Calculated properties

We ran r2SCAN+rVV10 on ordered Mg0.5Cd0.5Se (R3m, no. 160) and found that its max. phonon frequency is 322 cm⁻¹, its highest zone-center longitudinal optical phonon frequency is 322 cm⁻¹, its phonon band centre is 158 cm⁻¹, its Debye temperature from the first moment of the phonon density of states is 303 K, its largest gap in the vibrational density of states (VDOS) is 65 cm⁻¹ and its E_ZPE is 29.3 meV/atom. When SrGa2SnO6 (R-3, no. 148) is calculated with r2SCAN, the max. phonon frequency is 649 cm⁻¹, the highest zone-center longitudinal optical phonon frequency is 649 cm⁻¹, the phonon band centre is 352 cm⁻¹, the Debye temperature from the first moment of the phonon density of states is 675 K, the largest gap in the vibrational density of states (VDOS) is 12 cm⁻¹ and the E_ZPE is 65.5 meV/atom.